Computed values

| Compound | Space group | System | Functional | Remark | Surface ionization energy [eV] |
|---|---|---|---|---|---|
| ZnZrF6 (zinc fluorozirconate) | R-3 | (01-12) facet | r2SCAN | - | 9.93 |
| YAgTeS | R-3m | (10-14) surface, ending in S over Ag, from the bulk band edges | HSE06 | - | 5.45 |
| mercury zinc selenide HgZnSe2 | Pna2_1 | (210) facet | r2SCAN | - | 5.78 |
| lead selenide PbSe4 | P2_1 | (001) facet | r2SCAN+rVV10 | - | 5.11 |
| Cs2HfF6 | P-3m1 | (0001) surface | r2SCAN | - | 8.24 |
| Cu1 Ga1 Se1 Te1 | Cc | (11-1) facet, Te-terminated, with Ga beneath, from the bulk band edges | HSE06 | - | 5.23 |
| Cd2SnSiAs4 | I-4 | (100) surface, 14.9 Å film | PBEsol | - | 4.76 |
| Ge3 Ni2 O8 | C2/m | (001) facet, terminated by a half-occupied layer of Ge, with O beneath, from the bulk band edges | HSE06 | - | 7.58 |
| potassium praseodymium fluoride KPrF4 | Pnma | (100) facet, terminated by a half-occupied layer of F, with 2 F and F beneath, from the bulk band edges | r2SCAN | 4f levels left out | 8.41 |
| C2H2AgClN2S2 | P2_12_12_1 | (001) facet, H-terminated, with N beneath, from the bulk band edges | r2SCAN+rVV10 | - | 6.08 |
| Mn3(PO4)2 (trimanganese bis(orthophosphate)) | P2_1/c | (10-4) facet, O-terminated, with O beneath, from the bulk band edges | r2SCAN+U | - | 6.81 |
| cesium gallium rhenium nitride Cs2GaReN4 | I-4 | (100) facet | r2SCAN+rVV10 | - | 3.08 |
| monoclinic TlGaSe2 | C2/c | (001) surface | r2SCAN | - | 5.62 |
| calcium nickel nitride Ca2NiN2 | I4/mmm | (110) facet, Ca2NiN2-terminated, with Ca2NiN2 beneath, from the bulk band edges | r2SCAN | - | 3.86 |
| barium tin sulfide BaSnS2 | P2_1/c | (100) facet, S-terminated, with Sn and S beneath, from the bulk band edges | HSE06 | - | 6.31 |
| strontium aluminum oxide Sr2Al6O11 | Pnnm | (010) facet, SrO2-terminated, with Sr beneath, from the bulk band edges | HSE06 | - | 5.49 |